## HfCu4Zn (No. 216)
PBEsol results
average volume per atom: 13.2 Å³ per atom

## zinc-blende Si0.5Ge0.5, under biaxial strain of -1.2% in the (110) plane
Tersoff (force field) results
average volume per atom: 20.9 Å³ per atom